La2Ta2O7F2 (C2/m, no. 12), temp. 300 K
functional: DFT (r2SCAN)
median velocity of phonons carrying heat along the worst-conducting direction: 1.7 km s⁻¹
median phonon lifetime (heat-carrying modes, minimum-κ direction): 12 ps

BaSrCa2Sb2O (I4mm), at 600 K
functional: r2SCAN+rVV10
median velocity of phonons carrying heat along the worst-conducting direction: 1.8 km s⁻¹
median phonon lifetime (heat-carrying modes, minimum-κ direction): 15 ps

Zn2HfO4 (C2/m), at 300 K
functional: DFT (r2SCAN)
median velocity of phonons carrying heat along the worst-conducting direction: 1.7 km s⁻¹
median phonon lifetime (heat-carrying modes, minimum-κ direction): 24 ps

KInTe2 (I4/mcm, no. 140), temp. 300 K
functional: r2SCAN+rVV10
median velocity of phonons carrying heat along the worst-conducting direction: 1.1 km s⁻¹
median phonon lifetime (heat-carrying modes, minimum-κ direction): 25 ps

alpha-V2O5 (Pmmn), at 600 K
functional: r2SCAN+rVV10
median velocity of phonons carrying heat along the worst-conducting direction: 2.1 km s⁻¹
median phonon lifetime (heat-carrying modes, minimum-κ direction): 1.1 ps

CoPdTeO6 (P-31c), at 300 K
functional: r2SCAN+U
median heat-carrier speed in the most thermally conductive direction: 2.8 km s⁻¹
median heat-carrier lifetime in the most thermally conductive direction: 15 ps

CaB2S4 (Cccm, no. 66), temp. 300 K
functional: DFT (r2SCAN)
median heat-carrier speed in the most thermally conductive direction: 3.6 km s⁻¹
median heat-carrier lifetime in the most thermally conductive direction: 4.6 ps

RbEu2Br5 (I4/mcm, no. 140), temp. 300 K
functional: r2SCAN+rVV10
median heat-carrier speed in the most thermally conductive direction: 1.4 km s⁻¹
median heat-carrier lifetime in the most thermally conductive direction: 4.4 ps

PtGeS3 (C2/m), at 600 K
functional: r2SCAN+rVV10
median velocity of phonons carrying heat along the worst-conducting direction: 0.90 km s⁻¹
median phonon lifetime (heat-carrying modes, minimum-κ direction): 15 ps

NaBaBO3 (C2/m, no. 12), temp. 300 K
functional: DFT (r2SCAN)
median heat-carrier speed: 2.7 km s⁻¹
thermal-conductivity-weighted median phonon lifetime: 3.4 ps

CsTbSiS4 (P212121), at 300 K
functional: r2SCAN+rVV10
median velocity of phonons carrying heat along the worst-conducting direction: 1.1 km s⁻¹
median phonon lifetime (heat-carrying modes, minimum-κ direction): 14 ps

orthorhombic silicon disulfide (Ibam, no. 72), temp. 300 K
functional: r2SCAN+rVV10
median heat-carrier speed in the most thermally conductive direction: 6.7 km s⁻¹
median heat-carrier lifetime in the most thermally conductive direction: 4.9 ps

thorium triselenide (P2_1/m, no. 11), temp. 300 K
functional: r2SCAN+rVV10
median heat-carrier speed in the most thermally conductive direction: 1.3 km s⁻¹
median heat-carrier lifetime in the most thermally conductive direction: 20 ps

RbZn4As3 (P4/mmm, no. 123), temp. 300 K
functional: DFT (r2SCAN)
median heat-carrier speed in the most thermally conductive direction: 1.5 km s⁻¹
median heat-carrier lifetime in the most thermally conductive direction: 5.3 ps

niobium tetrachloride (C2/m, no. 12), temp. 300 K
functional: r2SCAN+rVV10
median heat-carrier speed in the most thermally conductive direction: 2.4 km s⁻¹
median heat-carrier lifetime in the most thermally conductive direction: 4.1 ps

NaSmSe2 (R-3m, no. 166), temp. 300 K
functional: r2SCAN+rVV10
median velocity of phonons carrying heat along the worst-conducting direction: 1.1 km s⁻¹
median phonon lifetime (heat-carrying modes, minimum-κ direction): 12 ps